We ran r2SCAN+rVV10 on C₁₂H₁₃ClN₂O₄ (P1̄) and found that its number of electrons in occupied 2p states per N atom is 3.3, its nitrogen 2p band centre (filled states only, valence band top at zero) is -5.64 eV, its number of electrons in occupied 3p states per Cl atom is 5.6 and its chlorine 3p band centre (filled states only, valence band top at zero) is -2.27 eV.

We ran r²SCAN on SrHfPd₂ (P4/mmm) and found that its G-modulus is 32.9 GPa, its E-modulus is 87.1 GPa, its Poisson's coefficient ν is 0.32, its theoretical density is 9.17 g/cm^3, its hydrostatic bulk modulus is 82.0 GPa and its universal anisotropy index (5G_V/G_R + K_V/K_R − 6) is 0.34.

When MoTeS (R3m) is calculated with r²SCAN, the powder SHG coefficient is 39.2 pm/V, the maximum SHG coefficient d for parallel pump and harmonic polarizations is 93.5 pm/V and the Miller's delta is 0.015 pm/V.

We ran r²SCAN on BaPtGa₂ (Cmcm) and found that its number of electrons in occupied 5p states per Ba atom is 5.9, its E_F-referenced center of mass of the occupied Ba 5p partial DOS is -13.86 eV, its number of electrons in occupied 5d states per Pt atom is 9.0, its E_F-referenced center of mass of the occupied Pt 5d partial DOS is -3.56 eV, its number of electrons in occupied 4s states per Ga atom is 1.3 and its E_F-referenced center of mass of the occupied Ga 4s partial DOS is -6.20 eV.